First-principles data

As₈B₂C₈Hg (No. 164) was studied in rev-vdW-DF2, where its enthalpy of formation equals 1.37 eV per atom. Within r²SCAN, Ni₄Ti₁₁ (No. 136) is found to have an enthalpy of formation of -0.22 eV per atom. Zr3Ru2Pt (P4/mmm) was studied in OFR2 (remark: doubtful: it includes the strain energy of another functional's geometry), where its enthalpy of formation equals -0.73 eV per atom. Within r2SCAN+rVV10, Br₆LiRbZr (No. 163) is found to have an enthalpy of formation of -1.72 eV per atom. SrLaCrTcO6 (P21) was studied in r2SCAN+U, where its enthalpy of formation equals -2.84 eV per atom. AgCl₆Fr₂Yb (No. 225) was studied in r2SCAN+rVV10, where its enthalpy of formation equals -2.11 eV per atom. Within r2SCAN+rVV10, C₁₄H₁₀ClN₃S (No. 2) is found to have an enthalpy of formation of 0.02 eV per atom. VSTe (I212121) was studied in MACE-MPA-0 (machine-learned potential), where its enthalpy of formation equals -0.35 eV per atom. MnSn(PO4)2 (P21/m) was studied in r2SCAN+U, where its enthalpy of formation equals -2.32 eV per atom. Within r2SCAN+SOC, AlAs₅Ga₂In₂ (No. 119) (remark: doubtful: it includes the strain energy of another functional's geometry) is found to have an enthalpy of formation of -0.45 eV per atom. BrCl₃Nb (No. 12) was studied in r2SCAN+rVV10, where its enthalpy of formation equals -1.48 eV per atom. Nb₂NiPd (No. 123) was studied in r²SCAN, where its enthalpy of formation equals -0.22 eV per atom. Within rVV10, Ag3PO4 (P-43n) is found to have an enthalpy of formation of -1.15 eV per atom. Experiment gives it a formation enthalpy of -990 kJ/mol (cubic, 298 K). CHf₂N₅Nb₄ (No. 156) was studied in GGA-PBEsol, where its enthalpy of formation equals -1.30 eV per atom. Ag₂CaSi₂ (No. 139) was studied in r²SCAN, where its enthalpy of formation equals -0.30 eV per atom. Within optB88-vdW, Ag₂CaZn₂ (No. 139) is found to have an enthalpy of formation of -0.24 eV per atom.